crystal, space group, theory, CIELAB lightness, CIE a*, CIE 1976 b* coordinate, chroma (C*ab)
rhombohedral Mo6LaTe8, "R-3, rhombohedral", r2SCAN+rVV10, 72, -2, -1, 3
orthorhombic Pd2IrSc3, "Cmmm, orthorhombic", r²SCAN, 73, 2, 21, 21
monoclinic ordered MgGa0.5Al0.5, "P21/m, monoclinic", r²SCAN, 87, -2, -4, 5
tetragonal ZnRh4Si2, "P4/mmm, tetragonal", r²SCAN, 76, 1, 2, 2
tetragonal Ga4Au4Mg5, "I4/m, tetragonal", r²SCAN, 91, 0.00, 1, 1
Y5MgRh4, P4/mmm, r²SCAN, 71, 7, 4, 8
hexagonal Zn3Rh9Y3Si2, "P-62m, hexagonal", r²SCAN, 78, -1, 6, 6
tetragonal Pt3Mg5, "I4/mcm, tetragonal", r²SCAN, 80, 4, 1, 4
tetragonal GaCuNb2, "P4/mmm, tetragonal", r²SCAN, 77, 2, -3, 3
tetragonal FeMoV4, "P4/mmm, tetragonal", r²SCAN, 82, 0.00, 3, 3
monoclinic Sn2PtPd, "P21/m, monoclinic", r²SCAN, 83, 3, 4, 5
monoclinic Y8P4Se3, "C2/m, monoclinic", r²SCAN, 53, -1, -6, 7
cubic OsAmBa2O6, "Fm-3m, cubic", r²SCAN, 43, -11, -3, 11
monoclinic La3PTe2, "C2/m, monoclinic", r2SCAN+rVV10, 53, -8, -10, 13
tetragonal Cd4Rh3Li, "I4/mmm, tetragonal", r²SCAN, 79, 2, 9, 9
TiPd6Ag, P4/mmm, r²SCAN, 86, -1, 3, 3